Calculated properties

LaNi2Ge2 in I4/mmm; DFT (PBEsol); cell volume V 168.8 Å³; number of atoms in the cell 10
KTaAs2 in I-42d; DFT (PBEsol); volume of the conventional unit cell 532.1 Å³; number of atoms in the cell 16
tetragonal ZrOS in #115; DFT (PBE) (remark: doubtful: it relaxed to a cell whose proportions differ from the given one's by over 8%); unit-cell volume 128.1 Å³; number of atoms in the cell 6
trigonal LaSnTe3 in #162; HSE06+D3; cell volume 391.9 Å³; number of atoms in the cell 10; volume per atom 39.19 Å³